{"formula": "palladium selenate (PdSeO4)", "sg": "#15", "case": "native O interstitial", "xc": "r2SCAN with HSE06 band edges", "(−/2−) defect level above the top of the valence band [eV]": 3.14, "(−/2−) defect level below the bottom of the conduction band [eV]": 0.17}
{"formula": "Mg2ZrPt9", "sg": "P4/mmm", "xc": "r2SCAN", "bare Drude plasma energy [eV]": 4.78, "smallest eigenvalue of the unscreened plasma frequency tensor [eV]": 3.96, "lowest plasmon frequency [eV]": 21.21, "solar absorptance at zero transmittance [%]": 38, "visible light transmission (VLT) through a 10 nm film [%]": 11, "spectral width of the indefinite-permittivity range [eV]": 0.00}
{"formula": "SbF3", "sg": "P4/nmm", "xc": "r2SCAN+rVV10", "energy above the hull (EAH) [meV atom⁻¹]": 94, "atomization energy per atom [eV atom⁻¹]": 3.78, "D_calc [g/cc]": 3.31, "formation energy per atom including spin-orbit coupling [eV atom⁻¹]": -2.404, "experiment": "SbF3 (Ama2): cohesive energy = 3.66 eV per atom (heats of formation), formation enthalpy = -216.6 kcal/mol (298 K); SbF3 (orthorhombic, Ama2): density = 4.379 g/cm³ (294 K)"}
{"formula": "Pb3SnTe4", "sg": "#221", "xc": "r2SCAN+rVV10", "K0 [GPa]": 45}
{"formula": "SrCaCuF6", "sg": "#163", "xc": "r2SCAN", "c-axis hole effective mass [m_0]": 36}
{"formula": "In2Se2S", "sg": "I41md", "xc": "r2SCAN", "Kurtz–Perry effective second-harmonic generation coefficient dKP [pm/V]": 5.37, "largest nonlinear optical coefficient d with fundamental and second harmonic polarised in the same direction [pm/V]": 10.6, "Miller's delta [pm/V]": 0.089}
{"formula": "Ti6IrGa", "sg": "Pm-3", "xc": "r2SCAN", "formation energy from the elements [eV atom⁻¹]": -0.47}
{"formula": "SrMg2Zn3", "sg": "#65", "case": "spin-orbit: if heavy", "xc": "isotropic Eliashberg theory in r2SCAN", "Tc from the isotropic Eliashberg equations using r2SCAN with any SOC correction applied [K]": 0.0}
{"formula": "La4SbTe3", "sg": "#65", "xc": "r2SCAN+rVV10", "ε2 at 0.5 eV excluding the intraband (Drude) term": 3.4, "ε2 at 0.75 eV excluding the intraband (Drude) term": 1.2, "ε2 at 1 eV excluding the intraband (Drude) term": 0.93, "ε2 at 1.25 eV excluding the intraband (Drude) term": 1.4, "ε2 at 1.5 eV excluding the intraband (Drude) term": 1.9, "ε2 at 2 eV excluding the intraband (Drude) term": 4.0}
{"formula": "MgZn3Ga2P2N8", "sg": "#1", "xc": "PBEsol", "mean electronic dielectric constant ε∞": 5.299, "direction-averaged n(0)": 2.302}
{"formula": "ZnGaON", "sg": "#29", "case": "C atom occupying an O lattice site, in equilibrium with the phases into which the crystal would decompose", "xc": "r2SCAN with HSE06 band edges", "formation energy E_f of the defect with charge +2 for a Fermi level at the top of the valence band [eV]": 3.12, "formation energy E_f of the defect with charge +1 for a Fermi level at the top of the valence band [eV]": 3.28, "formation energy E_f of the defect with charge 0 for a Fermi level at the top of the valence band [eV]": 4.25, "formation energy E_f of the defect with charge -1 for a Fermi level at the top of the valence band [eV]": 6.01, "formation energy E_f of the defect with charge -2 for a Fermi level at the top of the valence band [eV]": 8.61}
{"formula": "Bi2ScCrO6", "sg": "P21/c", "xc": "r2SCAN+U", "formation energy from the elements [eV atom⁻¹]": -2.23}
{"formula": "BaCa3Al8", "sg": "#160", "xc": "r2SCAN", "ε2 at 3 eV excluding the intraband (Drude) term": 12, "ε2 at 5 eV excluding the intraband (Drude) term": 4.7}
{"formula": "SrCa2Pb4S7", "sg": "#12", "case": "carriers: holes", "xc": "HSE06 with spin-orbit coupling where it matters, averaged at 300 K, over all directions", "average effective mass of holes with the HSE06 hybrid functional [m_0]": 0.45}
{"formula": "CdZn3Se4", "sg": "P-43m", "xc": "r2SCAN", "shear modulus of elasticity [GPa]": 25, "Young's modulus (Y) [GPa]": 65}
{"formula": "SrSe4", "sg": "#15", "xc": "HSE06", "remark": "doubtful: this method may have relaxed the cell to another structure than the given one", "calculated electronic band gap [eV]": 1.67}
{"formula": "YSc3", "sg": "Imm2", "xc": "r2SCAN", "number of electrons in occupied 4d states per Y atom": 2.3, "normalized first moment of the occupied Y 4d projected density of states about EF [eV]": -1.11, "number of electrons in occupied 3d states per Sc atom": 1.8, "normalized first moment of the occupied Sc 3d projected density of states about EF [eV]": -0.89}
{"formula": "Mg6Sb2N", "sg": "#225", "xc": "r2SCAN", "DOS at the Fermi level (SOC included) [per eV per atom]": 0.49}
{"formula": "barium indate (Ba2In2O5)", "sg": "#15", "xc": "r2SCAN", "EFG tensor eigenvalue Vzz for In [×10²¹ V/m²]": 9.17, "η of the EFG at In": 0.63, "magnitude of CQ(In) [MHz]": 171, "frequency of the uppermost In NQR line [MHz]": 27.6}
{"formula": "Hf2Cr4Al3C3", "sg": "#15", "xc": "r2SCAN", "relative change in magnetic moment per unit volumetric strain, (dM/M)/(dV/V)": 3.22, "B [GPa]": 152}
{"formula": "octalithium plumbate (Li8PbO6)", "sg": "#148", "case": "CB electrons", "xc": "r2SCAN + spin-orbit coupling", "peak relaxation-time-normalized power factor at 300 K [×10¹⁰ W/(m K² s)]": 3.4, "peak relaxation-time-normalized power factor at 600 K [×10¹⁰ W/(m K² s)]": 8.8, "peak relaxation-time-normalized power factor at 900 K [×10¹⁰ W/(m K² s)]": 15}
{"formula": "Bi4Se3", "sg": "#166", "case": "on the lattice of Sb4Se3", "xc": "r2SCAN+D3(BJ)", "⟨dNN⟩ [Å]": 2.898, "mean first-shell distance at the Bi site [Å]": 2.943}
{"formula": "Sb5O7I", "sg": "#14", "case": "on the r2SCAN+rVV10 structure", "xc": "G0W0 and the Bethe-Salpeter equation, for the lowest exciton, which may be dark or indirect", "calculated optical band gap [eV]": 3.91, "experiment": "optical gap = 3.3 eV (2MC, single crystal, 298 K, optical absorption edge)"}
{"formula": "Nb6CuP2", "sg": "P-62m", "case": "on the lattice of Zr6CuP2", "xc": "PBEsol", "⟨dNN⟩ [Å]": 2.704, "mean first-shell distance at the Nb site [Å]": 3.006}